At the DFT-PBE level, Al3 N1 P2 (space group No. 156) shows a cell volume V of 103.1 Å³, a number of formula units Z of 1 and a volume per atom of 17.18 Å³.
According to DFT-r2SCAN, Rh1 Sb1 Y1 (space group No. 62) has a unit cell volume of 254.9 Å³ and a number of atoms in the cell of 12.
According to vdW-DF3-opt1, Co2 P2 Rb1 (space group No. 139) has a cell volume V of 179.0 Å³ and a number of formula units Z of 2.
According to rVV10, C1 S2 Ti2 (space group No. 139) has a unit cell volume of 178.9 Å³ and a number of atoms in the cell of 10.
According to BEEF-vdW, zinc bromide (space group No. 164) has a volume of the unit cell of 84.09 Å³, a number of atoms in the cell of 3 and a volume per atom of 28.03 Å³.
At the DFT-r2SCAN level, Ba2 P7 Rh9 Sr3 (space group No. 174) shows a unit cell volume (21 atoms) of 413.5 Å³.
According to GAM, Ba3Y4O9 (space group R3) has a unit cell volume (hexagonal axes) of 846.4 Å³ and a number of atoms in the cell of 48.
According to DFT (LDA), ordered W0.5Mo0.5S1.5Se0.5 (space group No. 156) has a unit-cell volume (6 atoms) of 105.4 Å³.
According to DFT-PBEsol, Co1 Fe1 Pt1 (space group No. 44) has a volume of the unit cell of 74.56 Å³ and a number of atoms in the cell of 6.
At the DFT-PBEsol level, hcp magnesium shows a cell volume (2 atoms) of 45.01 Å³.
At the r2SCAN+rVV10 level, ordered In0.25Ga0.75Te (space group No. 160) shows a unit-cell volume (hexagonal axes, 48 atoms) of 1521 Å³.
At the PET-MAD-S 1.6 (machine-learned potential) level, B4 In1 Mg1 (space group No. 191) (remark: doubtful: it relaxed to a cell whose proportions differ from the given one's by over 8%) shows a unit cell volume (Z = 1) of 63.74 Å³ and a volume per atom of 10.62 Å³.
According to DFT (LDA), Al2 P2 Sr1 (space group No. 194) has a unit-cell volume (Z = 2) of 219.5 Å³ and a volume per atom of 21.95 Å³.
At the DFT-r2SCAN level, Mo2 N3 Ta1 (space group No. 189) shows a unit-cell volume of 61.94 Å³, a number of formula units Z of 1 and a volume per atom of 10.32 Å³.
According to DFT-r2SCAN, In3 Mg2 Ni5 (space group No. 166) has a unit cell volume (hexagonal axes) of 434.7 Å³, a number of formula units Z of 3 and a volume per atom of 14.49 Å³.
At the DFT-r2SCAN level, As2 Ba1 Pt2 Sr1 (space group No. 164) shows a unit cell volume of 149.2 Å³ and a number of formula units Z of 1.
At the DFT-HSE06 level, Al2 Cr1 Zn1 (space group No. 119) (remark: doubtful: a missing or small moment may come from starting with too little spin, or none) shows a cell volume V of 107.5 Å³ and a number of atoms in the cell of 8.
At the vdW-DF3-opt1 level, PdPtGe (space group P63mc) shows a unit-cell volume of 94.60 Å³ and a number of atoms in the cell of 6.
According to HISS+SOC, Hf1 P3 Y2 (space group No. 139) has a volume of the unit cell (12 atoms) of 248.4 Å³.
According to r2SCAN+rVV10, In1 Se3 (space group No. 1) has a volume of the unit cell of 238.6 Å³, a number of atoms in the cell of 8 and a volume per atom of 29.83 Å³.
According to DFT-r2SCAN, Ho2 Lu1 Ru2 Si3 (space group No. 63) has a unit cell volume (Z = 4) of 596.2 Å³.
According to DFT-PBE, lead scandium tantalate (space group No. 123) has a cell volume V (10 atoms) of 137.9 Å³.
At the DFT-PBEsol level, B3 Rb1 S5 (space group No. 1) shows a cell volume of 193.6 Å³ and a number of atoms in the cell of 9.
According to DFT (LDA), Hg1 Mg2 S3 (space group No. 43) has a unit cell volume of 2175 Å³, a number of atoms in the cell of 96 and a volume per atom of 22.66 Å³.
At the DFT-PBEsol level, indium tantalate (space group No. 36) shows a unit cell volume (Z = 4) of 310.6 Å³.
At the DFT-r2SCAN level, SrH2 (space group Fm-3m) shows a unit cell volume (Z = 4) of 201.2 Å³ and a volume per atom of 16.77 Å³.
At the DFT-r2SCAN level, ordered Hf1.5Zr0.5Se3 (space group No. 148) shows a unit cell volume (hexagonal axes, 30 atoms) of 696.4 Å³ and a volume per atom of 23.21 Å³.
At the DFT-r2SCAN level, Cu1 Gd1 O2 (space group No. 166) shows a unit cell volume (hexagonal axes) of 192.0 Å³ and a number of atoms in the cell of 12.
At the DFT-r2SCAN level, N1 Zn2 Zr4 (space group No. 227) shows a unit cell volume (Z = 16) of 1926 Å³.
At the DFT-PBEsol level, Cd3 Se1 Te2 (space group No. 44) shows a conventional cell volume of 386.7 Å³ and a number of formula units Z of 2.
According to DFT-PBEsol, Ca3Sc4Al5 (space group P4/mmm) has a volume of the conventional unit cell of 273.4 Å³, a number of formula units Z of 1 and a volume per atom of 22.78 Å³.
According to PET-MAD-S 1.6 (machine-learned potential), SnGeSi8 (space group Imm2) has a unit-cell volume of 433.7 Å³ and a number of atoms in the cell of 20.